compound; symmetry; case; method; remark; surface semilocal electron affinity [eV]; surface semilocal ionisation energy [eV]
thallium cadmium tin telluride Tl2CdSnTe4; I-42m; (110) facet; r2SCAN+rVV10; about 1.0 eV more on a face of like energy; 3.83; 4.36